Computed values

According to MACE-MPA-0 (machine-learned potential), tetragonal WMn2Ge (P4/mmm) has a cell volume (4 atoms) of 50.88 Å³ and a volume per atom of 12.72 Å³.

At the rVV10 level, monoclinic Hf2PTe2 (C2/m) shows a volume of the unit cell of 254.0 Å³ and a number of formula units Z of 2.